* LuTiSi (P4/nmm): r2SCAN cell volume (6 atoms) 116.6 Å³, volume per atom 19.44 Å³
* Y3Si3O10F (P21/c, No. 14): r2SCAN volume of the unit cell (Z = 4) 843.2 Å³
* Cd5ZnO6 (C2/m, No. 12): PBE unit-cell volume 310.9 Å³, number of formula units Z 2
* Sc5Rh4Si10 (P4/mbm, No. 127): r2SCAN volume of the conventional unit cell (Z = 2) 616.0 Å³, volume per atom 16.21 Å³
* Ta2TiNb12 (I4/m, No. 87): SevenNet-0 (machine-learned potential) unit cell volume (30 atoms) 546.4 Å³, volume per atom 18.21 Å³
* MnIrPtZn (P4mm, No. 99): r2SCAN unit cell volume (Z = 1) 56.08 Å³
* KAgC2 (P4/mmm, No. 123): MACE-MPA-0 (machine-learned potential) cell volume 99.61 Å³, number of atoms in the cell 4, volume per atom 24.90 Å³
* MgPd4PtAs (P4/mmm): r2SCAN volume of the conventional unit cell (Z = 1) 110.2 Å³